Calculated properties

Calculations on samarium molybdenum oxide (Sm2Mo2O7) in I4_1/a, tetragonal with r²SCAN+U yield a volume of the unit cell (Z = 4) of 567.2 Å³. With r²SCAN-L, we obtain for lanthanum calcium silicide (LaCaSi4) in P6/mmm, hexagonal a unit cell volume (6 atoms) of 124.6 Å³ and a volume per atom of 20.77 Å³. With PET-MAD-S 1.6 (machine-learned potential), we obtain for CaPbF4 in P21/m a volume of the conventional unit cell (12 atoms) of 171.9 Å³. Calculations on Al2SbAs in R3m, rhombohedral with optB86b-vdW yield a unit cell volume (hexagonal axes) of 315.2 Å³ and a number of formula units Z of 3. Calculations on the Ba-Bi compound Ba4Bi3 in I-43d, cubic with MACE-MPA-0 (machine-learned potential) yield a volume of the unit cell of 1287 Å³ and a number of atoms in the cell of 28. With DFT-r2SCAN, we obtain for Ba2Cd2SeS3O16 in P1, triclinic a conventional cell volume of 331.6 Å³, a number of formula units Z of 1 and a volume per atom of 13.82 Å³. Calculations on the Ag-Au-In compound Ag2Au8In in C2/m, monoclinic with DFT-r2SCAN yield a volume of the unit cell (22 atoms) of 411.6 Å³. Calculations on iridium cobalt germanide (IrCoGe4) in P4/mmm, tetragonal with HSE12s yield a unit cell volume of 93.75 Å³ and a number of formula units Z of 1.